First-principles data

Within HSE06+D3, HOF (P2_12_12_1, no. 19) is found to have a lowest zone-center optical phonon frequency (negative if imaginary) of 64.32 cm-1.

Within LDA, Ge2STeSe2 (Cm) is found to have a lowest zone-center optical phonon frequency (negative if imaginary) of 53.59 cm-1.

Al5AsSb4 (R3m) (+2.25% shear strain between [0001] and [11-20]) was studied in HSE06, where its lowest zone-center optical phonon frequency (negative if imaginary) equals 40.44 cm-1.

Ni2W (Immm, no. 71) was studied in PBEsol, where its lowest zone-center optical phonon frequency (negative if imaginary) equals 144.0 cm-1.

Within PBEsol, Mo2AlInO8 (P-3m1, no. 164) (remark: doubtful: two programs disagree under PBEsol) is found to have a lowest zone-center optical phonon frequency (negative if imaginary) of 27.75 cm-1.

Within PBEsol, PtAg5 (P-62m) is found to have a lowest zone-center optical phonon frequency (negative if imaginary) of 70.67 cm-1, an ab-plane electron-phonon resistivity at room temperature of 2.594 μΩ·cm, a ρph(300 K) along c of 2.980 μΩ·cm, a total EPC strength λ of 0.116 and a mean free path of electrons at room temperature of 40.18 nm.

AgW4 (I4/mmm, no. 139) was studied in EAM (force field) (remark: doubtful: it relaxed to a cell whose proportions differ from the given one's by over 8%), where its lowest zone-center optical phonon frequency (negative if imaginary) equals 105.4 cm-1.

Within r2SCAN, Co2RhTi (I4/mmm, no. 139) (at 4.5 GPa) is found to have a lowest zone-center optical phonon frequency (negative if imaginary) of 152.7 cm-1.

Within HISS, AlNiZr2 (Pmm2, no. 25) is found to have a lowest zone-center optical phonon frequency (negative if imaginary) of 78.80 cm-1.

Within r2SCAN, MgLa2SiO6 (R-3) is found to have a lowest zone-center optical phonon frequency (negative if imaginary) of 45.12 cm-1.

CsSrTlCl6 (P312) was studied in r2SCAN, where its lowest zone-center optical phonon frequency (negative if imaginary) equals 16.18 cm-1, its one-third of the trace of the high-frequency dielectric tensor equals 2.532, its directionally averaged long-wavelength refractive index equals 1.591 and its ne − no equals -0.072.

AlIn3NSb3 (Amm2, no. 38) (+4.5% shear strain between [010] and [001]) was studied in HISS, where its lowest zone-center optical phonon frequency (negative if imaginary) equals 41.39 cm-1.

ZrAu2Al (P63/mmc) was studied in PBEsol, where its lowest zone-center optical phonon frequency (negative if imaginary) equals 63.09 cm-1.

Within optB88-vdW, fluorite-type Sn2Pt (Fm-3m, no. 225) (+2% biaxial strain in the (111) plane, other dimensions held) is found to have a lowest zone-center optical phonon frequency (negative if imaginary) of 98.65 cm-1.

CoMoTi (Imm2, no. 44) was studied in r2SCAN, where its lowest zone-center optical phonon frequency (negative if imaginary) equals 157.1 cm-1.

Within PBEsol, AlGe2Sb (I-42d, no. 122) (-0.8% biaxial strain in the (001) plane) is found to have a lowest zone-center optical phonon frequency (negative if imaginary) of 55.53 cm-1.

Within PBEsol, ZnInAl (P4/nmm) is found to have a lowest zone-center optical phonon frequency (negative if imaginary) of 58.11 cm-1.

Within GAM, Pt2Pd3Mg (P-3m1, no. 164) is found to have a lowest zone-center optical phonon frequency (negative if imaginary) of 94.68 cm-1.

Ag5Hf (P4/mmm, no. 123) was studied in HSE06, where its lowest zone-center optical phonon frequency (negative if imaginary) equals 50.20 cm-1.

Within PBEsol, Mg2Zn3S4Te (R3m) (+0.75% biaxial strain in the (0001) plane) is found to have a lowest zone-center optical phonon frequency (negative if imaginary) of 25.34 cm-1.

Within r²SCAN+D3(BJ), PoSe2 (C2/m) is found to have a lowest zone-center optical phonon frequency (negative if imaginary) of 22.00 cm-1.

Within r2SCAN, Cd2RbBO3Br2 (R32, no. 155) (on the lattice of RbZn2BO3Br2) is found to have a lowest zone-center optical phonon frequency (negative if imaginary) of -73.49 cm-1, a one-third of the trace of the high-frequency dielectric tensor of 2.716, a directionally averaged long-wavelength refractive index of 1.648 and a ne − no of 0.064.

Within r2SCAN, theta-Al2O3 (C2/m) (+1% biaxial strain in the (001) plane) is found to have a lowest zone-center optical phonon frequency (negative if imaginary) of 197.6 cm-1, a one-third of the trace of the high-frequency dielectric tensor of 2.978 and a directionally averaged long-wavelength refractive index of 1.726. Experimentally, unstrained Al2O3 (phase not stated) has an electronic permittivity of 3.13 (square of refractive index). Experimentally, unstrained Al2O3 (sapphire, R-3c) has a refractive index of 1.769 (at 589.3 nm, 293 K).

ZnHg2CdTe4 (I-4, no. 82) was studied in MACE-MPA-0 (machine-learned potential), where its lowest zone-center optical phonon frequency (negative if imaginary) equals 27.60 cm-1.

Within r2SCAN, hexagonal delafossite CuScO2 (+3.38% shear strain between [0001] and [11-20]) is found to have a lowest zone-center optical phonon frequency (negative if imaginary) of 48.01 cm-1.

PdTe2 (P-3m1, no. 164) (-2.25% uniaxial strain along [0001]) was studied in LDA, where its lowest zone-center optical phonon frequency (negative if imaginary) equals 83.35 cm-1.

Ga2PtRh3 (P-3m1, no. 164) was studied in PET-OMat-S (machine-learned potential), where its lowest zone-center optical phonon frequency (negative if imaginary) equals 80.97 cm-1.

InSiTe3 (P-31m) (+2.4% biaxial strain in the (0001) plane, other dimensions held) was studied in r²SCAN+D3(BJ), where its lowest zone-center optical phonon frequency (negative if imaginary) equals 37.21 cm-1.

ZnS (P6_3mc, no. 186) (at 5 GPa) was studied in PBEsol, where its lowest zone-center optical phonon frequency (negative if imaginary) equals 19.37 cm-1, its one-third of the trace of the high-frequency dielectric tensor equals 6.087, its directionally averaged long-wavelength refractive index equals 2.467 and its ne − no equals 0.004. Experiment gives ZnS (phase not stated) at ambient pressure an electronic permittivity of 5.13 and a refractive index of 2.35 (at 589 nm, 293 K). Experiment gives ZnS (wurtzite, P63mc) at ambient pressure a size of the birefringence of 0.004 (single crystal, at 1400 nm).

Al2AgZr (P4/mmm, no. 123) was studied in PET-OMAD-S (machine-learned potential), where its lowest zone-center optical phonon frequency (negative if imaginary) equals 98.99 cm-1.

half-Heusler RhScTe was studied in r2SCAN, where its lowest zone-center optical phonon frequency (negative if imaginary) equals 168.5 cm-1.

Within PET-OMAD-S (machine-learned potential), ZnAg2SiSSe3 (Cm, no. 8) (-0.8% biaxial strain in the (100) plane) is found to have a lowest zone-center optical phonon frequency (negative if imaginary) of 41.20 cm-1.